{"compound": "RuCeAsO", "space_group": "P4/nmm", "method": "HSEsol", "total magnetic moment [μB/formula unit]": 1.01}
{"compound": "PtFeP", "space_group": "P-62m", "method": "LAK", "remark": "another spin order may be lower", "total magnetic moment [μB/formula unit]": 2.99}
{"compound": "VZrS2Se2", "space_group": "Pm", "method": "vdW-DF2", "remark": "another spin order may be lower", "total magnetic moment [μB/formula unit]": 1.07}
{"compound": "V5C2", "space_group": "C2/c", "method": "r²SCAN", "total magnetic moment [μB/formula unit]": 0.00}
{"compound": "lutetium manganite", "space_group": "P63cm", "method": "LDA", "remark": "in its own antiferromagnetic order", "total magnetic moment [μB/formula unit]": 0.00}
{"compound": "CaY4Co4RuC5", "space_group": "P42/m", "method": "r²SCAN", "total magnetic moment [μB/formula unit]": 0.00}
{"compound": "Fe2BaP2O8", "space_group": "R-3", "method": "r²SCAN", "remark": "other calculations of this phase find no net moment", "total magnetic moment [μB/formula unit]": 8.00}
{"compound": "CuTiSbS4", "space_group": "P3m1", "method": "r²SCAN+rVV10", "remark": "the magnetic order is undecided", "total magnetic moment [μB/formula unit]": 0.32}
{"compound": "Ti2Tc3", "space_group": "I4/mmm", "method": "r²SCAN", "total magnetic moment [μB/formula unit]": 0.00}
{"compound": "Pt2Sb", "space_group": "Cmc21", "method": "r²SCAN", "total magnetic moment [μB/formula unit]": 0.00}
{"compound": "alpha-strontium metasilicate", "space_group": "C2/c", "method": "r²SCANh", "total magnetic moment [μB/formula unit]": 0.00}
{"compound": "Ag2InAlTe4", "space_group": "I-4", "method": "r²SCAN+rVV10", "total magnetic moment [μB/formula unit]": 0.00}
{"compound": "Th2C", "space_group": "Pmmn", "method": "r²SCAN", "total magnetic moment [μB/formula unit]": 0.00}
{"compound": "CrTlSi2O6", "space_group": "C222", "method": "r²SCAN", "total magnetic moment [μB/formula unit]": 0.00}
{"compound": "Y2TcS4", "space_group": "Cmc21", "method": "r²SCAN+rVV10", "remark": "the magnetic order is undecided", "total magnetic moment [μB/formula unit]": 0.00}
{"compound": "RuTiPb2O6", "space_group": "P4/mmm", "method": "PBEsol", "remark": "doubtful", "total magnetic moment [μB/formula unit]": 0.19}